According to r²SCAN, Sr<sub>2</sub>Rh<sub>2</sub>Ga [Immm, no. 71] has a resistivity times mean free path along worst axis of 30.1 ×10⁻¹⁶ Ω m².
At the r²SCAN level, LuNiAl [P-62m] shows a states at the Fermi level of 0.66 per eV per atom.
According to r²SCAN, NaPO3 [P-1] (at 300 K) has a lattice thermal conductivity within one 100 nm grain (c) of 1.0 W/(m K).
At the BLYP level, Ru<sub>3</sub>CoRh<sub>2</sub>Al<sub>6</sub> [Cmmm, no. 65] shows a calculated band gap of 0.00 eV.
According to r²SCAN, Fe<sub>0.55</sub>Co<sub>0.3</sub>B<sub>0.15</sub> glass (remark: a learned potential made the glass) has a density of 7.785 g/cm³, a mean coordination of 12.4, a mean bond length of 2.480 Å and a formation energy of 0.0233 eV/atom.
According to r²SCAN, Pt7InB2 [C222] has a reflectance (450 nm) of 51 %, a reflectance (550 nm) of 56 %, a reflectance (633 nm) of 56 % and a reflectance (650 nm) of 57 %.
At the r²SCAN level, Ba<sub>2</sub>Ag<sub>2</sub>Sn [C2/c, no. 15] shows a mean Bader charge (Ba) of 1.19 e, a mean Bader charge (Ag) of -0.65 e and a mean Bader charge (Sn) of -1.07 e.
According to r²SCAN, ZrCu<sub>2</sub>Al<sub>2</sub> [P4/nmm, no. 129] has a resistivity times mean free path along worst axis of 13.8 ×10⁻¹⁶ Ω m².
According to r²SCAN, the (10-11) surface of hexagonal WSi2 [P6222] (remark: may be polar) has a surface energy of 2.02 J/m².
At the GGA-PBEsol level, In<sub>2</sub>Ga<sub>2</sub>S<sub>5</sub>Se [C2, no. 5] shows a bulk modulus of 81 GPa.
At the r2SCAN with the coupling to phonons level, antiperovskite La3InO [Pm-3m] (spin-orbit: if heavy) shows a Sommerfeld coefficient γ in r2SCAN, with any correction for spin-orbit coupling of 7.92 mJ/(mol K²).
According to r²SCAN, Ba2RhRuO6 [C2/m] has a magnon bandwidth of 44 meV.
According to r2SCAN+rVV10 with HSE06 band edges, Zr on Ac's site in Rb3Ac2BiS6 [C2/m] (remark: further charges may be stable) has a zero phonon line (hole capture at charge 0) of 2.95 eV, a relaxation energy (hole capture at charge 0) of 0.52 eV, a mean phonon energy (hole capture at charge 0) of 29 meV, a lower bound on the Huang Rhys factor (hole capture at charge 0) of 18.1, a classical barrier to nonradiative capture (hole capture at charge 0) of 2.82 eV and an emission peak if radiative (hole capture at charge 0) of 2.43 eV.
According to r²SCAN, ordered Ba<sub>0.25</sub>Sr<sub>0.75</sub>Ag [Pm, no. 6] has a states at the Fermi level per eV per atom of its element (Ba 5d) of 0.87, a states at the Fermi level per eV per atom of its element (Sr 4d) of 0.60 and a states at the Fermi level per eV per atom of its element (Ag 4d) of 0.025.
At the r²SCAN level, Ca<sub>2</sub>Zn<sub>3</sub> [Immm, no. 71] shows a resistivity times mean free path along worst axis of 17.6 ×10⁻¹⁶ Ω m².
According to r2SCAN+U, NiPtF<sub>6</sub> [R-3, no. 148] has a site moments (Ni) of 1.74 μB.